First-principles data

Cs2KPuBr6 in #225 was studied in r2SCAN+U, where its energy above hull equals 24 meV/atom and its density equals 4.02 g/cm³. CuGeAsTe in #160 was studied in PBEsol + spin-orbit coupling, where its electron phonon coupling lambda equals 0.31, its three lowest branches share of lambda equals 44 %, its superconducting temperature equals 0.00 K, its superconducting temperature anisotropic equals 0.00 K, its Sommerfeld coefficient with phonon enhancement equals 3.5 mJ/(K² mol of formula units) and its states of both spins at Fermi level equals 0.28 per eV per atom. Rb2Zn2Te2S in #12 was studied in r2SCAN+rVV10, where its mean electron mass equals 0.36 m_e. Bi3SbSe2Te4 in #6 (+1% isotropic strain within the (010) plane) was studied in GW (G0W0@r2SCAN), where its computed band gap equals 0.64 eV.